First-principles data

Task: estimate the DFT-r2SCAN result for cubic MgVRuIr intermetallic (space group F-43m).
Answer: magnetic moment per formula unit 0.00 μB